Computed values

VMgLiO4 [Cmcm, orthorhombic] / r2SCAN / unit cell volume (28 atoms): 299.6 Å³
AgMg2Sb [Fm-3m, cubic] / PBEsol / unit cell volume (16 atoms): 334.7 Å³
W2SeSTe2 [Pm, monoclinic] / optB88-vdW / unit cell volume: 281.6 Å³ / number of formula units Z: 2 / volume per atom: 23.46 Å³
NiRu2Si2 [I4mm, tetragonal] / r2SCAN / unit cell volume (Z = 2): 120.6 Å³
NaCd4As3 [R-3m] / r²SCAN+D3(BJ) / unit cell volume (hexagonal axes, 24 atoms): 572.8 Å³
ScSi2 (scandium disilicide) [I4/mmm, tetragonal] / PBEsol / unit cell volume: 98.12 Å³ / number of atoms in the cell: 6 / volume per atom: 16.35 Å³
ZnPdIrRuNiY [P3m1, trigonal] / r2SCAN / unit cell volume (78 atoms): 1232 Å³ / volume per atom: 15.79 Å³
ZnPb3Se4 [P4/mmm, tetragonal] / MS-B86bl / unit cell volume: 220.6 Å³ / number of atoms in the cell: 8
BiSb3SeTe5 [Cm] / PET-OMAD-S+D3(BJ) (machine-learned potential) / unit cell volume (20 atoms): 586.2 Å³
Sc2O3 (scandium(III) oxide) [C2/m, monoclinic] / LDA / unit cell volume (20 atoms): 231.6 Å³
Nb2CoS6 [P-3m1, trigonal] / r²SCAN+rVV10 / unit cell volume (9 atoms): 161.4 Å³
Cd2HgMgTe4 [Pmm2] / r2SCAN / unit cell volume (8 atoms): 279.5 Å³
C (carbon) [Fd-3m, cubic] / AM05 / unit cell volume: 44.81 Å³ / number of atoms in the cell: 8 / volume per atom: 5.601 Å³
InIrSr2O6 [C2/m, monoclinic] / MACE-MPA-0 (machine-learned potential) / unit cell volume: 271.8 Å³ / number of atoms in the cell: 20
AgPt2Mg6 [P-3m1, trigonal] / r2SCAN / unit cell volume (Z = 1): 158.4 Å³
SrLi2Si2 [I4/mmm, tetragonal] / r2SCAN / unit cell volume (Z = 2): 214.0 Å³ / volume per atom: 21.40 Å³
double perovskite MoVSr2O6 / r2SCAN / unit cell volume (Z = 4): 481.2 Å³
GaRuGe [F-43m, cubic] / HISS / unit cell volume: 195.5 Å³ / number of formula units Z: 4
Pb2NbTiO6 [P4/mmm] / MACE-MPA-0 (machine-learned potential) / unit cell volume: 132.9 Å³ / number of atoms in the cell: 10
Co7TaTiHf5CaSb8 [R3m, rhombohedral] / PBEsol / unit cell volume (hexagonal axes, Z = 3): 1290 Å³
BiCuTiO4 [P4mm] / r²SCAN+rVV10 / unit cell volume: 107.3 Å³ / number of atoms in the cell: 7
rock-salt magnesium selenide [Fm-3m, cubic] / PET-OMat-S (machine-learned potential) / unit cell volume (8 atoms): 167.0 Å³
Ga3Br5 [P1, triclinic] / r²SCAN+rVV10 / unit cell volume (Z = 2): 508.0 Å³
Zr2CoPdCu [P21/m] / r2SCAN / unit cell volume (10 atoms): 166.1 Å³